Calculated properties

[DFT-r2SCAN] tetragonal Sr₂AgZn₇ (P4̄m2): enthalpy of formation = -0.23 eV atom⁻¹
[DFT-r2SCAN] orthorhombic Mg₆In₅Ga (Cmmm): enthalpy of formation = -0.13 eV atom⁻¹
[DFT-r2SCAN] monoclinic lanthanum orthoborate: enthalpy of formation = -3.33 eV atom⁻¹
[DFT-PBEsol] tetragonal Au₅Cu₄ (I4/mmm): enthalpy of formation = -0.04 eV atom⁻¹
[DFT-r2SCAN] cubic dipotassium hexafluorotitanate (K₂TiF₆) (Fm3̄m): enthalpy of formation = -3.50 eV atom⁻¹
[r²SCAN+U] orthorhombic CuMg₁₄VO₁₆ (Pmmm): enthalpy of formation = -2.85 eV atom⁻¹
[DFT-r2SCAN] Mg5Hf3 (P4/mmm): enthalpy of formation = 0.02 eV atom⁻¹
[PET-MAD-S 1.6 (machine-learned potential)] Ca4Cu2SbAsBi2 (Cm): enthalpy of formation = -0.78 eV atom⁻¹
[DFT-PBE] orthorhombic Cs₂Hg₃S₄ (Ibam): enthalpy of formation = -0.59 eV atom⁻¹
[DFT-r2SCAN] AgTi4S8 (F-43m): enthalpy of formation = -1.36 eV atom⁻¹
[DFT-r2SCAN] rhombohedral PtAuAg₂ (R3̄m), 1 + 1 superlattice: enthalpy of formation = -0.07 eV atom⁻¹
[DFT-PBEsol] hexagonal LaAu₅ (P6/mmm): enthalpy of formation = -0.46 eV atom⁻¹